VCaF4 in I41md, tetragonal by r²SCAN+U → average spin moment per V atom including induced moments 3 μ_B
MnCaPH in P4/nmm, tetragonal by r2SCAN → average spin moment per Mn atom including induced moments 4.15 μ_B